Calculated properties

Ti2CuPdAl2 (space group C2/m) was studied in PBEsol, where its density of states within about 0.2 eV of the Fermi level equals 0.904 states/eV per atom, its spin polarisation near the Fermi level equals 0.77 %, its shear modulus (Hill average) equals 79.72 GPa, its Young's modulus (Hill average) equals 201.3 GPa, its largest spin moment on one atom equals 0.750 μB and its Poisson's ratio (Hill average) equals 0.263. W3Sn (space group Pm-3n) was studied in WC, where its density of states within about 0.2 eV of the Fermi level equals 0.500 states/eV per atom. Within LDA, Y4Ag3Zn (space group P4/mmm) ((001) biaxial strain, ε∥ = +2%, ε⊥ = 0) is found to have a density of states within about 0.2 eV of the Fermi level of 0.748 states/eV per atom. ordered Cs1.5Rb1.5Bi (space group P3m1) (-0.8% equibiaxial strain in (0001)) was studied in vdW-DF2, where its density of states within about 0.2 eV of the Fermi level equals 0.670 states/eV per atom. Within PBEsol, Sc2SbSe (space group P4/mmm) (on the lattice of In2SbSe) is found to have a density of states within about 0.2 eV of the Fermi level of 0.569 states/eV per atom and a mean Fermi velocity of 4.572 10⁵ m/s. Pd2GeSb (space group Pmc21) (on the lattice of Rh2GeSb) was studied in TPSS, where its density of states within about 0.2 eV of the Fermi level equals 0.448 states/eV per atom. TiZn (space group P4/nmm) was studied in PBEsol (remark: doubtful), where its density of states within about 0.2 eV of the Fermi level equals 0.790 states/eV per atom and its mean Fermi velocity equals 2.939 10⁵ m/s. Ca5Pb4Al (space group P4/mmm) was studied in BEEF-vdW, where its density of states within about 0.2 eV of the Fermi level equals 0.415 states/eV per atom. Within PBEsol, YRu2Ga2C (space group P4/mmm) is found to have a density of states within about 0.2 eV of the Fermi level of 0.508 states/eV per atom, a shear modulus (Hill average) of 98.11 GPa, a Young's modulus (Hill average) of 248.6 GPa, an elastic constant C11 of 387.7 GPa, an elastic constant C12 of 127.6 GPa and an elastic constant C13 of 87.35 GPa. Within sX-LDA, Nb3Mo2Pd (space group P4/mmm) is found to have a density of states within about 0.2 eV of the Fermi level of 0.750 states/eV per atom. Within r2SCAN, the (101) surface of Nb5S4 (space group I4/m) (6.2 Å film) is found to have a density of states within about 0.2 eV of the Fermi level of 0.507 states/eV per atom. Within PBEsol, MgPd2Cu (space group Fm-3m) is found to have a density of states within about 0.2 eV of the Fermi level of 0.183 states/eV per atom, a mean Fermi velocity of 9.381 10⁵ m/s, a shear modulus (Hill average) of 54.55 GPa, a Young's modulus (Hill average) of 145.0 GPa, an elastic constant C11 of 175.5 GPa and an elastic constant C12 of 124.6 GPa. Within HSE06, a (110) slab of Pd2AuZn (film thickness ~9 Å) is found to have a density of states within about 0.2 eV of the Fermi level of 0.185 states/eV per atom. PdAu4Sn (space group C2/m) (+2.25% equibiaxial strain in (010)) was studied in LDA, where its density of states within about 0.2 eV of the Fermi level equals 0.342 states/eV per atom. L12 NbIr3 (uniaxial strain ∥ [111]: +1%) was studied in OFR2, where its density of states within about 0.2 eV of the Fermi level equals 0.384 states/eV per atom, its mean Fermi velocity equals 6.196 10⁵ m/s, its energy relative to the unstrained cell equals 2.698 meV/atom and its uniaxial stress, positive in tension equals 6.101 GPa. A (100) slab of Rh2Ge (film thickness ~11 Å) was studied in HSE06, where its density of states within about 0.2 eV of the Fermi level equals 0.488 states/eV per atom. MnNiSn (11-20) (space group P63/mmc) (8.6-Å-thick slab) was studied in HSE06, where its density of states within about 0.2 eV of the Fermi level equals 0.260 states/eV per atom, its spin polarisation near the Fermi level equals 1.39 % and its largest spin moment on one atom equals 4.405 μB. Within rev-vdW-DF2, HfRh4In2Si (space group P4/mmm) is found to have a density of states within about 0.2 eV of the Fermi level of 0.489 states/eV per atom. Ti4ZnSiC2 (space group P-6m2) was studied in r2SCAN, where its density of states within about 0.2 eV of the Fermi level equals 0.433 states/eV per atom. Within LDA, AlZr4InC2 (space group P-6m2) is found to have a density of states within about 0.2 eV of the Fermi level of 0.321 states/eV per atom. Cu2GeSe2Te (100) (space group Imm2) (6.1-Å-thick slab) was studied in r2SCAN, where its density of states within about 0.2 eV of the Fermi level equals 0.500 states/eV per atom. Ge3SeS5 (space group R3) (in the unit cell of Pt3SeS5) was studied in r²SCAN+D3(BJ), where its density of states within about 0.2 eV of the Fermi level equals 0.079 states/eV per atom. Within PBEsol, a (10-10) slab of Pd2Ga2Al (thickness ≈ 11 Å, indices referred to the ordered cell) is found to have a density of states within about 0.2 eV of the Fermi level of 0.395 states/eV per atom. Y3GaSi3 (010) (space group Imm2) (10.4-Å-thick slab) was studied in HISS, where its density of states within about 0.2 eV of the Fermi level equals 0.442 states/eV per atom.